Computed values

Cu2ZnGeTeS3(20-1) (Cm), Zn termination above 2 S, from the bulk band edges by HSE => surface ionization potential 5.9 eV
C15H16AgN3O3S(100) (P-1), H (out of CH3S) termination above a half-occupied layer of H, C, a half-occupied layer of H, CH2S (out of CH3S) and C, from the bulk band edges by HSE => surface ionization potential 5.5 eV
PbSb2O6-type strontium metaantimonate(10-11) (P-31m), O termination above O and Sb, from the bulk band edges by HSE => surface ionization potential 8.8 eV
Sm3NbO7(101) (Cmcm) by r²SCAN (remark: 4f levels left out) => surface ionization potential 6.2 eV
Mg2VN3(20-1) (C2/c), Mg2VN3 termination above Mg2VN3, from the bulk band edges by HSE => surface ionization potential 4.8 eV
Pd2GeO6 (C2/m), isolated sheet, thickness of 3 layers by HLE16 => surface ionization potential 10.2 eV
MgTeO4 (P21/c), (011) surface by r²SCAN => surface ionization potential 8.0 eV
MgZnSe2 (Cm), (010) surface, ending in MgZnSe2 over MgZnSe2, from the bulk band edges by HSE => surface ionization potential 6.6 eV
NbSbF10(010) (P-1), F termination above F and F, from the bulk band edges by HSE => surface ionization potential 12.1 eV
PMW (Pb2MgWO6) (Fm-3m), (210)-oriented surface, a half-occupied layer of Pb2O2 termination above MgWO4, from the bulk band edges by HSE => surface ionization potential 6.5 eV
monoclinic barium disilicate(001), a half-occupied layer of Ba termination above O, from the bulk band edges by HSE => surface ionization potential 6.0 eV
ilmenite sodium metaantimonate(0001) (R-3) by r²SCAN => surface ionization potential 5.6 eV